Simulation summary

crystal & space group & case & theory & remark & (0/-) thermodynamic transition level above the valence band edge [eV] & (0/-) thermodynamic transition level below the conduction band edge [eV] \\
\hline
AgAuO2 & P21/c & Ag on Au's site & r2SCAN with HSE06 band edges & further charges may be stable & 1.44 & 0.37 \\